W in Pt at 700 K | r²SCAN | E_seg,min: -0.300 eV | misfit volume ΔV: -0.119 Å^3